First-principles data

compound & space group & theory & result \\
\hline
Ca2MgIr2Al & Ibam & DFT (r2SCAN) & elastic stiffness C44 38.9 GPa; elastic stiffness C55 37.3 GPa; elastic stiffness C66 39.5 GPa \\
Ba$_{6}$Pt$_{2}$Cu & C2/m & r2SCAN+rVV10 & elastic stiffness C44 5.5 GPa; elastic stiffness C55 6.8 GPa; elastic stiffness C66 7.9 GPa; elastic stiffness C15 2.5 GPa; elastic stiffness C25 2.2 GPa; elastic stiffness C35 4.6 GPa \\
Pd4PtBi2 & C2/m & DFT (r2SCAN) & elastic stiffness C44 49.6 GPa; elastic stiffness C55 30.6 GPa; elastic stiffness C66 36.2 GPa; elastic stiffness C15 4.4 GPa; elastic stiffness C25 -7.1 GPa; elastic stiffness C35 9.3 GPa \\
Ti3NbB4 & Amm2 & DFT (r2SCAN) & elastic stiffness C11 544 GPa; elastic stiffness C12 102 GPa; elastic stiffness C13 83.2 GPa; elastic stiffness C22 451 GPa; elastic stiffness C23 122 GPa; elastic stiffness C33 459 GPa \\